[HSE06] (101)-oriented Sr3Co2O4Cl2 surface (I4/mmm, tetragonal), 7.6 Å film (remark: doubtful: the run may have ended in a false, metastable or unconverged electronic or spin state): net magnetization = 0.4 μB per atom
[r2SCAN] Ba2Pt4Zn3In intermetallic (P-4m2, tetragonal): reflectivity (450 nm) = 43 %, reflectivity (550 nm) = 58 %, reflectivity (633 nm) = 62 %, reflectivity (650 nm) = 62 %
[r2SCAN] Rh6ZnGa5 intermetallic (Cmmm, orthorhombic): K0 = 212 GPa
[r2SCAN] Nb2GaC MAX phase (P63/mmc), (0001) surface (remark: on the Nb side of (0001), next to Nb): activation barrier Ea for N2(ads) dissociation calculated with the r2SCAN functional = 0.84 eV, r2SCAN final-state (FS) energy of N2 split into neighbouring adsorbates = -4.93 eV
[DD-RSH-CAM] Sr3Si2As4 (C2/c, monoclinic), V(As), site 8f at 0.24 0.43 0.25 (remark: further charges may be stable): (+3/+1) defect level above the top of the valence band = 0.12 eV, (+3/+1) defect level below the bottom of the conduction band = 1.47 eV, (+1/0) defect level above the top of the valence band = 1.56 eV, (+1/0) defect level below the bottom of the conduction band = 0.03 eV
[PBEsol] barium strontium gallium chloride BaSrGa2Cl10 (Imm2, orthorhombic): cell volume per atom = 25 A^3/atom
[r2SCAN] barium niobium oxide Ba3Nb16O23 (Cmmm, orthorhombic): average Bader volume of Ba = 22.2 Å^3, average Bader volume of Nb = 12.5 Å^3, average Bader volume of O = 12.1 Å^3
[LDA] AgCd intermetallic (Pm-3m, cubic), (110) surface, 7.0 Å film (remark: doubtful: the cells may differ in a second way, such as a distortion that only some of them made, so their differences needn't come from the stated change): electron work function = 4.7 eV
[LDA] KNaN2Cl (C2/m): cell volume per atom = 18 A^3/atom
[r²SCAN+rVV10] I4/mmm ZrAl3(001) on R-3m CuAlO2(01-12): minimum interfacial distance = 1.84 Å, dipole-induced potential shift at the interface = 0.31 eV
[r2SCAN] Sc3Co2Cu intermetallic (P4/mmm, tetragonal): net magnetization = 0.2 μB per atom
[r2SCAN] Ca2MnGe2 (C2/m) (remark: metallic, and in good metals electrons carry most of the heat): B/G = 1.26, longitudinal sound velocity = 5.22 km s⁻¹, transverse sound velocity = 3.24 km s⁻¹, average sound velocity = 3.58 km s⁻¹, θD = 377 K, minimal lattice thermal conductivity (k_min) = 0.82 W/mK
[r2SCAN] cubic CsClO4 (F-43m, cubic): energy separation ΔE to the next valence band = 0.00 eV
[r2SCAN] BeZnSi2P4 (I-4), at 300 K: lattice thermal conductivity along the a axis within a single 100 nm grain = 12 W/mK, intragranular κ_lat along the b axis (grain size 100 nm) = 12 W/mK, lattice thermal conductivity κL of an individual 100 nm crystallite along the c axis = 9.4 W/mK
[PBEsol+D4] BrCl (Cmcm, orthorhombic), -1% biaxial strain in the (100) plane (remark: doubtful: it relaxed to a cell whose proportions differ from the given one's by over 8%): cell volume per atom = 27 A^3/atom
[r2SCAN] YZr2Ni intermetallic (P4mm, tetragonal): cell volume per atom = 22 A^3/atom